Calculated properties

r2SCAN+rVV10 run on TaWO5I (Cm) finished: volume of the conventional unit cell (Z = 2) = 258.6 Å³, volume per atom = 16.16 Å³
PET-MAD-S 1.6 (machine-learned potential) run on rhombohedral magnesium cadmium selenide (MgCd3Se4) (R3m) finished: volume of the conventional unit cell (hexagonal axes) = 676.8 Å³, number of formula units Z = 3
DFT (r2SCAN) run on orthorhombic intermetallic Ca2PtGa (Amm2) finished: volume of the conventional unit cell = 198.2 Å³, number of formula units Z = 2
hybrid DFT (HSE06) run on monoclinic Bi2Te3O9 (P21/c) finished: volume of the conventional unit cell (56 atoms) = 1021 Å³
r2SCAN+rVV10 run on BaSr2CaSnSeS4 (Cmc21) finished: volume of the conventional unit cell = 1108 Å³, number of formula units Z = 4
B3LYP run on Mo2N (I41/amd) finished: volume of the conventional unit cell (Z = 4) = 145.9 Å³
r2SCAN+U+rVV10 run on Co9Ti3Si16B2O50 (P-1) finished: volume of the conventional unit cell (80 atoms) = 915.2 Å³, volume per atom = 11.44 Å³
MACE-MPA-0 (machine-learned potential) run on tetragonal BaPbCa2SbBiS (I4mm) finished: volume of the conventional unit cell (14 atoms) = 486.1 Å³
DFT-PBEsol run on tetragonal intermetallic Ti3FeRh2 (P4/mmm) finished: volume of the conventional unit cell = 82.61 Å³, number of atoms in the cell = 6, volume per atom = 13.77 Å³
PET-OMat-S (machine-learned potential) run on cubic potassium manganese chloride (K2MnCl6) (Fm-3m) finished: volume of the conventional unit cell = 969.5 Å³, number of formula units Z = 4
r2SCAN+rVV10 run on monoclinic AgIBr2 (C2/m) finished: volume of the conventional unit cell = 242.4 Å³, number of formula units Z = 2
DFT (r2SCAN) run on monoclinic rhodium niobium oxide (RhNbO4) (P2/c) finished: volume of the conventional unit cell = 132.1 Å³, number of formula units Z = 2
r2SCAN+rVV10 run on orthorhombic intermetallic TiRu2Al5 (Pmmm) finished: volume of the conventional unit cell = 113.7 Å³, number of formula units Z = 1
DFT-PBE run on monoclinic iron ruthenium silicide (FeRu2Si2) (C2/m) finished: volume of the conventional unit cell (Z = 4) = 247.4 Å³, volume per atom = 12.37 Å³
DFT (r2SCAN) run on LiTi2V2O6 (C2) finished: volume of the conventional unit cell (Z = 2) = 213.6 Å³, volume per atom = 9.710 Å³
PET-OMat-S (machine-learned potential) run on tetragonal GeO2 (I4/m) finished: volume of the conventional unit cell (24 atoms) = 285.2 Å³
DFT (r2SCAN) run on rhombohedral Rh10GeAs4 (R-3m) finished: volume of the conventional unit cell (hexagonal axes) = 692.1 Å³, number of atoms in the cell = 45
DFT (LDA) run on cubic aluminum indium phosphide (Al3InP4) (P-43m) finished: volume of the conventional unit cell (8 atoms) = 168.8 Å³, volume per atom = 21.10 Å³
r2SCAN+D4 run on V2O5 (P21/m) finished: volume of the conventional unit cell = 518.7 Å³, number of formula units Z = 6, volume per atom = 12.35 Å³
MACE-MPA-0 (machine-learned potential) run on monoclinic tantalum vanadium nitride (TaVN) (Cm) finished: volume of the conventional unit cell = 218.9 Å³, number of atoms in the cell = 18
DFT (r2SCAN) run on orthorhombic intermetallic Ca3Ag4Al7 (Immm) finished: volume of the conventional unit cell (Z = 2) = 564.8 Å³
DFT (r2SCAN) run on orthorhombic potassium vanadium oxide (KV3O7) (Pmmn) finished: volume of the conventional unit cell (22 atoms) = 319.4 Å³
DFT (r2SCAN) run on CaSn2Bi (P4/mmm) finished: volume of the conventional unit cell = 112.7 Å³, number of formula units Z = 1, volume per atom = 28.16 Å³
SevenNet-0 (machine-learned potential) run on tetragonal VBBiO (P4/nmm) finished: volume of the conventional unit cell = 140.7 Å³, number of formula units Z = 2, volume per atom = 17.59 Å³